DFT results

Ti₄HfN₅ (Immm)
functional: GFN1-xTB (tight binding)
unit-cell volume: 186.9 Å³
number of atoms in the cell: 20
volume per atom: 9.345 Å³

ZnFe₆ (C2/m)
functional: DFT-r2SCAN
unit-cell volume: 167.0 Å³
number of atoms in the cell: 14
volume per atom: 11.93 Å³

C2Si (P3m1)
functional: r2SCAN+rVV10
unit-cell volume: 53.19 Å³
number of formula units Z: 2
volume per atom: 8.866 Å³

Al₄AsP₃O₁₆ (I4̄)
functional: PBE+D3
unit-cell volume: 718.2 Å³
number of formula units Z: 2

Cu₄IBr₃ (P4̄3m)
functional: GFN1-xTB (tight binding)
unit-cell volume: 206.7 Å³
number of formula units Z: 1

Pu(BF4)3 (P63/m)
functional: DFT-r2SCAN
unit-cell volume (32 atoms): 410.6 Å³

PdZrSb (P6₃mc)
functional: DFT-r2SCAN
unit-cell volume: 120.4 Å³
number of formula units Z: 2

Al₂GaP₃ (P3m1)
functional: PET-OMat-S (machine-learned potential)
unit-cell volume: 125.3 Å³
number of atoms in the cell: 6
volume per atom: 20.88 Å³

zinc-blende GaP (F-43m)
functional: DFT-PBE
unit-cell volume: 166.9 Å³
number of atoms in the cell: 8
volume per atom: 20.86 Å³

Ni₂Co₂Ru (C2/m)
functional: DFT-r2SCAN
unit-cell volume (Z = 2): 113.6 Å³
volume per atom: 11.36 Å³

CdGeN₂ (R3̄m)
functional: DFT (LDA)
unit-cell volume (hexagonal axes): 186.8 Å³
number of atoms in the cell: 12
volume per atom: 15.57 Å³

Pu₂PaCs₃Se₆ (C2/m)
functional: r2SCAN+rVV10
unit-cell volume: 810.5 Å³
number of atoms in the cell: 24

GaVNi₂ (Fm3̄m)
functional: PBE0
unit-cell volume (Z = 4): 189.4 Å³

Al₂PtIr (Fm3̄m)
functional: DFT-HSE06
unit-cell volume: 222.2 Å³
number of formula units Z: 4

InN (F4̄3m)
functional: SevenNet-l3i5 (machine-learned potential)
unit-cell volume (8 atoms): 129.5 Å³

ZrSrN₂ (P6̄m2)
functional: DFT-r2SCAN
unit-cell volume: 57.64 Å³
number of atoms in the cell: 4

CdHg4SSeTe3 (Cm)
functional: DFT-r2SCAN
unit-cell volume (20 atoms): 640.3 Å³

HfSnSiO₆ (P2)
functional: DFT-PBEsol
unit-cell volume (9 atoms): 179.9 Å³

Ga₄Zn₃Ge₃N₁₀ (P1)
functional: DFT-HSE06
unit-cell volume: 454.4 Å³
number of formula units Z: 2

Rh₃P₃I₅F (P31m)
functional: r2SCAN+D3(BJ)
unit-cell volume (Z = 1): 291.9 Å³

SrRuSi3 (I4mm)
functional: PET-OMat-S (machine-learned potential)
unit-cell volume: 183.9 Å³
number of atoms in the cell: 10

AlB2-type TbB₂
functional: PBE0
unit-cell volume: 36.57 Å³
number of formula units Z: 1

CuK₃O₂ (I4/mmm)
functional: r2SCAN+rVV10
unit-cell volume (12 atoms): 248.5 Å³
volume per atom: 20.71 Å³

NaCuSe (P63/mmc)
functional: DFT-HSE06
unit-cell volume (Z = 2): 121.7 Å³
volume per atom: 20.29 Å³

PtHf₃ (Pm3̄n)
functional: DFT-r2SCAN
unit-cell volume: 155.6 Å³
number of atoms in the cell: 8

CrCuO₂ (R3̄m)
functional: DFT-r2SCAN
unit-cell volume (hexagonal axes): 130.0 Å³
number of formula units Z: 3

SnHf₄S₃Se₇ (P3m1)
functional: rev-vdW-DF2
unit-cell volume (Z = 1): 363.7 Å³
volume per atom: 24.25 Å³

SnMg₂SiN₄ (I4̄2m)
functional: DFT-PBEsol
unit-cell volume: 193.4 Å³
number of atoms in the cell: 16

CuPdScMg (F4̄3m)
functional: DFT-r2SCAN
unit-cell volume: 264.0 Å³
number of formula units Z: 4

Ba₂Si (Pnma)
functional: PET-OMAD-S (machine-learned potential)
unit-cell volume: 434.3 Å³
number of atoms in the cell: 12
volume per atom: 36.20 Å³

Hf₂SrBa₂O₇ (I4/mmm)
functional: DFT-r2SCAN
unit-cell volume (24 atoms): 372.7 Å³

HfBaAsPO₈ (Cm)
functional: MACE-MPA-0 (machine-learned potential)
unit-cell volume: 385.1 Å³
number of formula units Z: 2